Computed values

| compound | symmetry | system | functional | coefficient of the T-linear term in the electronic heat capacity [mJ/(mol K²)] |
|---|---|---|---|---|
| CN2V3 | Amm2 | cell parameters taken from Ta3CN2 | PBEsol+DMFT | 6.330 |
| Al4Co5Cu | P4/mmm | P = 10 GPa | PBEsol+DMFT | 18.21 |
| NbWGe2Si2 | C2/m | - | PBEsol+DMFT | 4.248 |
| C3NbTa2 | C2/m | - | PBEsol+DMFT | 4.410 |
| vanadium tetraphosphide (VP4) | C2/c | - | PBEsol+DMFT | 8.930 |
| Ta3MoSi2 | Fmm2 | - | PBEsol+DMFT | 12.348 |
| BaPd2Sb2Zr | P-3m1 | +3% (0001) biaxial strain, out-of-plane dimension fixed | PBEsol+DMFT | 4.764 |
| B2 cobalt monoaluminide (CoAl) | - | - | PBEsol+DMFT | 2.098 |
| IrNiW2 | Pmm2 | - | PBEsol+DMFT | 6.540 |
| lanthanum chromate(V) (LaCrO4) | I4_1/a | cell parameters taken from LaMoO4 | PBEsol+DMFT | 31.434 |
| GeNi4Si | P4/mmm | - | PBEsol+DMFT | 6.828 |
| S3Se3VZr2 | P3m1 | - | PBEsol+DMFT | 31.167 |
| CuNi2 | C2/c | (100)-oriented surface, 9.5 Å thin film | PBEsol+DMFT | 120.06 |
| CMgTi2 | R3m | (11-20)-oriented surface, 6.1 Å thin film | PBEsol+DMFT | 7.832 |
| Cr4GaMo | F-43m | - | PBEsol+DMFT | 11.046 |
| ScZrRhCu | F-43m | - | PBEsol+DMFT | 6.832 |